Computed values

* triclinic C$_{16}$H$_{13}$BrN$_2$O$_2$ (space group P-1): r2SCAN+rVV10 formation energy -0.13 eV/atom